Computed values

| Crystal | Space group | Theory | AFQMC correction to the cohesive energy [eV atom⁻¹] |
|---|---|---|---|
| trigonal CaCd2Cl6 | P-31m | AFQMC on cohesion (against r²SCAN) | 0.03 |
| rhombohedral AuInSe2 | R-3m | AFQMC on cohesion (against r²SCAN) | 0.08 |
| monoclinic Mg5CdO6 | C2/m | AFQMC on cohesion (against r²SCAN) | -0.04 |
| tetragonal Ba2AgInO4 | P4/mmm | AFQMC on cohesion (against r²SCAN) | -0.08 |
| monoclinic GaAsSe | Pm | AFQMC on cohesion (against r²SCAN) | 0.07 |